First-principles data

Compound; System; Functional; Remark; Result
Si0.75Ge0.25/Si(110) heterojunction with N on an interfacial Ge or Si site; 1.19·10¹⁴ at./cm²; r2SCAN meta-GGA; "another sort of site lies lower; the alloy is an ordered stand-in"; "energy relative to the main interface site (as an interstitial, in the interface) -0.26 eV; energy relative to the main interface site (in place of Si, in the second atomic layer of Si0.75Ge0.25) 0.03 eV; energy relative to the main interface site (in place of Ge, in the second atomic layer of Si0.75Ge0.25) 0.00 eV; energy relative to the main interface site (in place of Ge, in the interior of Si0.75Ge0.25) -0.04 eV; energy relative to the main interface site (in place of Si, in the interior of Si0.75Ge0.25) 0.12 eV; energy relative to the main interface site (as an interstitial, in the interior of Si0.75Ge0.25) -0.24 eV"
Zn in place of Ge or Si at the interface of Si0.75Ge0.25 on Si(001); 1.69×10¹⁴ per cm²; r2SCAN meta-GGA; the alloy is an ordered stand-in; "energy relative to the main interface site (in place of Si, in the interior of Si) 0.24 eV; energy relative to the main interface site (in place of Si, in the sixth atomic layer of Si) 0.24 eV; energy relative to the main interface site (in place of Si, in the third atomic layer of Si) 0.21 eV; energy relative to the main interface site (in place of Si, in the first atomic layer of Si) 0.19 eV; energy relative to the main interface site (in place of Si, in the first atomic layer of Si0.75Ge0.25) 0.08 eV; energy relative to the main interface site (in place of Ge, in the second atomic layer of Si0.75Ge0.25) 0.09 eV"
Ge substituting for Ga or In at the TiN(001)/In0.5Ga0.5As(001) interface; 1.44·10¹⁴ at./cm²; HSE06 hybrid DFT; "an idealized interface; the same calculation in r2SCAN failed its lab check on Si and Ge"; "energy relative to the main interface site (in place of In, in the interior of In0.5Ga0.5As) 0.46 eV; energy relative to the main interface site (in place of In, in the fourth atomic layer of In0.5Ga0.5As) 0.14 eV; energy relative to the main interface site (in place of Ga, in the second atomic layer of In0.5Ga0.5As) 0.00 eV"
GeO2/Ge(001) heterojunction with C replacing an interfacial Ge atom; 1.55·10¹⁴ at./cm²; HSE06 hybrid DFT; "energies inside the oxide are probably several eV too high; an idealized interface; this method failed its lab check"; "energy relative to the main interface site (in place of Ge, in the interior of Ge) 0.78 eV; energy relative to the main interface site (in place of Ge, in the second atomic layer of Ge) 0.00 eV; energy relative to the main interface site (in place of Ge, in the interior of GeO2) 0.55 eV"
C49-TiSi2(010) contact to Si0.5Ge0.5(001) with interstitial O at the interface; 1.62·10¹⁴ at./cm²; HSE06 hybrid DFT; "another sort of site lies lower; an idealized interface; the same calculation in r2SCAN failed its lab check"; "energy relative to the main interface site (as an interstitial, in the interior of Si0.5Ge0.5) 0.27 eV; energy relative to the main interface site (as an interstitial, in the interface) 0.00 eV; energy relative to the main interface site (as an interstitial, in the interior of C49-TiSi2) 2.64 eV"